Simulation summary

rev-vdW-DF2 gives W2CrTe4Se2 in P3m1, No. 156 a unit cell volume (9 atoms) of 220.2 Å³ and a volume per atom of 24.47 Å³.
PBEsol gives Ni4Ag3 in I4/mmm, No. 139 a cell volume (Z = 2) of 183.2 Å³.
HSE06 gives Mo2CuGa in Pmmm a unit cell volume (Z = 1) of 57.19 Å³.
r²SCAN gives Be2AsBr in I-42d, No. 122 a unit-cell volume (Z = 4) of 299.7 Å³.
EAM (force field) gives CsCl-type iron monoaluminide a unit cell volume of 26.91 Å³, a number of formula units Z of 1 and a volume per atom of 13.45 Å³.
HSE06 predicts that karrooite (MgTi2O5) in Cmcm has a unit cell volume (32 atoms) of 360.6 Å³.
PBEsol gives AgTlSe in Pnma, No. 62 a unit cell volume (Z = 4) of 280.6 Å³.
PET-MAD-S 1.6 (machine-learned potential) gives Sc6Bi2SbSe3 in C2/m, No. 12 a volume of the conventional unit cell (Z = 2) of 558.7 Å³.
r²SCAN predicts that YHfGa3 in Cmcm, No. 63 has a cell volume V of 395.2 Å³ and a number of atoms in the cell of 20.
r²SCAN gives Fe3Ge2Sb in P6/mmm, No. 191 a volume of the conventional unit cell of 187.6 Å³ and a number of formula units Z of 2.
PBEsol gives Ti6Co4CuAg in I4/mmm a cell volume of 325.8 Å³, a number of formula units Z of 2 and a volume per atom of 13.58 Å³.
r²SCAN gives Tl2LiYI6 in Fm-3m, No. 225 a conventional cell volume of 1638 Å³ and a number of atoms in the cell of 40.
LDA gives Sc5Si3 in P6_3/mcm, No. 193 a unit cell volume (16 atoms) of 296.2 Å³.
PET-OMat-S (machine-learned potential) gives MoCr3B4 in Pm a unit-cell volume (Z = 1) of 71.43 Å³.
PBEsol predicts that Sc2S2Se in Immm has a cell volume V (Z = 2) of 220.1 Å³ and a volume per atom of 22.01 Å³.
r²SCAN gives PbTiO4 in I4_1md, No. 109 a unit cell volume (Z = 4) of 291.6 Å³.
r²SCAN predicts that Zr3PdAl3Ge2 in P-62m, No. 189 has a conventional cell volume (Z = 1) of 157.2 Å³ and a volume per atom of 17.47 Å³.
HSE06 predicts that BaPb2SnTe4 in P2/m has a cell volume V of 290.8 Å³ and a number of atoms in the cell of 8.
PET-MAD-S 1.6 (machine-learned potential) predicts that HfTa2C in Cmmm, No. 65 has a volume of the unit cell (8 atoms) of 128.4 Å³ and a volume per atom of 16.05 Å³.
r²SCAN predicts that magnesium monosulfide (MgS) in Cm, No. 8 has a unit cell volume of 2841 Å³ and a number of atoms in the cell of 156.
r²SCAN gives Nb4W2CoAl in R-3m, No. 166 a unit cell volume (hexagonal axes) of 393.9 Å³ and a number of formula units Z of 3.
MS-B86bl gives BaSrMg4In2Ga2 in Amm2 a unit cell volume of 550.0 Å³, a number of formula units Z of 2 and a volume per atom of 27.50 Å³.
r²SCAN gives Ni6Ir2Ga in P-1, No. 2 a volume of the conventional unit cell of 212.2 Å³ and a number of atoms in the cell of 18.
LDA gives ordered Cs0.5Rb0.5Br in P4/mmm, No. 123 a volume of the conventional unit cell (4 atoms) of 134.3 Å³.